DFT (r2SCAN) run on La1 Mg1 O6 Sb1 Sr1 (P21) finished: conventional cell volume = 253.4 Å³, number of formula units Z = 2, volume per atom = 12.67 Å³
optPBE-vdW run on La2Ta2C3 (C2/m) finished: conventional cell volume (14 atoms) = 248.8 Å³
SevenNet-0 (machine-learned potential) run on Pt2Zn2Si (P-3m1) finished: conventional cell volume (5 atoms) = 81.12 Å³, volume per atom = 16.22 Å³
r2SCAN+rVV10 run on C10H15N9Zn (P-1) finished: conventional cell volume = 650.3 Å³, number of atoms in the cell = 70
BLYP run on Cd3 Te4 Zn1 (P-4m2) finished: conventional cell volume = 299.6 Å³, number of formula units Z = 1, volume per atom = 37.45 Å³
DFT (PBEsol) run on vacancy-ordered double perovskite Cs2TeBr6 (Fm-3m) finished: conventional cell volume = 1286 Å³, number of formula units Z = 4, volume per atom = 35.72 Å³
optB86b-vdW run on Cs2AcTe2 (R-3m) finished: conventional cell volume (hexagonal axes, Z = 3) = 820.8 Å³
DFT-LDA run on Ba1 Bi1 H1 Mg1 (P3m1) finished: conventional cell volume = 98.78 Å³, number of formula units Z = 1, volume per atom = 24.69 Å³